Simulation summary

HSE gives RhBO$_3$ (#167) a computed smallest direct gap of 3.23 eV.
r2SCAN+rVV10 gives BaSiS$_3$ (#15) (at 300 K) a 50% quantile of the κ$_L$-weighted phonon frequency distribution of 26 cm-1 and a 90% quantile of the κ$_L$-weighted phonon frequency distribution of 53 cm-1.
HSE predicts that the point defect Vac$_\text{As}$ (q = 0) (site 3 of 7) in In$_5$Ga$_2$As$_7$ (#160) (42-atom cell) (remark: doubtful) has a total spin magnetic moment of the cell of 0.500 μB and a largest on-site spin moment of 0.087 μB.
r²SCAN gives Ti$_3$Mo$_2$Ga (#65) a mean Bader atomic volume of titanium of 10.7 Å3, a mean Bader atomic volume of molybdenum of 21.1 Å3 and a mean Bader atomic volume of gallium of 20.2 Å3.
HSE gives LiAs$_3$O$_8$ (#12) (+3% biaxial strain in the (001) plane, other dimensions held) a computed energy band gap of 2.72 eV.
r2SCAN with HSE06 band edges predicts that TiAl2 on GaSb(001) (remark: this method failed its lab check) has a Schottky barrier to the conduction band of 0.34 eV and a Schottky barrier to the valence band of 0.19 eV.
GGA-PBEsol gives the (10$\bar{1}$0) surface plane of Ti$_2$Si (#194) (11.4 Å film) a vacuum work function of 4.14 eV.
r²SCAN gives PtV$_3$O$_9$ (#15) a platinum 5d density of states at the Fermi energy per eV per platinum atom of 0.46, a vanadium 3d density of states at the Fermi energy per eV per vanadium atom of 0.37 and an oxygen 2p density of states at the Fermi energy per eV per oxygen atom of 0.040.